Calculated properties

## hexagonal Ge₂SiC (P-6m2)
rev-vdW-DF2 results
unit cell volume: 88.42 Å³
number of atoms in the cell: 4

## cubic Cu₃ZnN (Pm-3m)
SevenNet-0 (machine-learned potential) results
unit cell volume: 58.51 Å³
number of atoms in the cell: 5

## MgCu3H (Pm-3m)
r²SCAN results
unit cell volume: 54.60 Å³
number of atoms in the cell: 5
volume per atom: 10.92 Å³

## rhombohedral CaZnPH (R-3m)
GGA-PBEsol results
unit cell volume (hexagonal axes): 387.8 Å³
number of formula units Z: 6

## ScTaRh2Bi2 (Pmn21)
r²SCAN results
unit cell volume: 254.3 Å³
number of atoms in the cell: 12
volume per atom: 21.19 Å³

## Tb2FeC4 (Ibam)
r²SCAN results
unit cell volume (Z = 4): 363.7 Å³

## rhombohedral ordered AgTa₀.₅Nb₀.₅O₃ (R3)
GGA-PBE results
unit cell volume (hexagonal axes, 30 atoms): 375.6 Å³

## monoclinic SrZnIn (C2/m)
HSE results
unit cell volume: 326.2 Å³
number of formula units Z: 4
volume per atom: 27.19 Å³

## cubic LiIn (Fd-3m)
vdW-DF-cx results
unit cell volume (Z = 8): 317.1 Å³
volume per atom: 19.82 Å³

## rhombohedral Mg₄Ni₆Ge₂AsO₁₆ (R3m)
r²SCAN results
unit cell volume (hexagonal axes, 87 atoms): 864.8 Å³

## monoclinic potassium osmate (C2/m)
r²SCAN results
unit cell volume: 507.4 Å³
number of formula units Z: 4

## tetragonal MgAg₂HfSe₄ (I-4)
r2SCAN+D3(BJ) results
unit cell volume: 428.3 Å³
number of atoms in the cell: 16